First-principles data

Ba2InTiTe5 in #36 by r2SCAN+rVV10 => energy above the ground-state hull 38 meV per atom, crystal binding energy relative to isolated atoms 4.01 eV/atom, density 5.75 g/cm^3, DFT+SOC formation energy -1.275 eV/atom
calcium magnesium silicide in #189 by r2SCAN => energy above the ground-state hull 13 meV per atom, crystal binding energy relative to isolated atoms 3.31 eV/atom, density 2.26 g/cm^3
BaCuScTeS2 in #63 by r2SCAN+rVV10 => energy above the ground-state hull 86 meV per atom, crystal binding energy relative to isolated atoms 4.86 eV/atom, density 4.86 g/cm^3, DFT+SOC formation energy -1.648 eV/atom
Zn4O(PO4)2 in P21 by r2SCAN => energy above the ground-state hull 8 meV per atom, crystal binding energy relative to isolated atoms 4.61 eV/atom, density 4.68 g/cm^3
C11H17CoNO7S2 in #15 by r2SCAN+rVV10 => energy above the ground-state hull 210 meV per atom, crystal binding energy relative to isolated atoms 4.56 eV/atom, density 1.73 g/cm^3
BaSrZnSe3 in Pnma by r2SCAN+rVV10 => energy above the ground-state hull 16 meV per atom, crystal binding energy relative to isolated atoms 4.19 eV/atom, density 5.23 g/cm^3
Na3La2PuS6 in #12 by r2SCAN+rVV10 => energy above the ground-state hull 2 meV per atom, crystal binding energy relative to isolated atoms 4.89 eV/atom, density 4.41 g/cm^3, DFT+SOC formation energy -2.052 eV/atom
KCuRhF6 in #74 by r2SCAN => energy above the ground-state hull 21 meV per atom, crystal binding energy relative to isolated atoms 3.83 eV/atom, density 3.88 g/cm^3